Calculated properties

a model fitted to full electron-phonon transport (PBEsol, on bands fitted to HSE06's, with spin-orbit coupling) run on B3 magnesium monosulfide, carriers: both finished: maximum p-type power factor (direction-averaged, from a model fitted to full matrix elements) = 7.8 μW/(cm K²)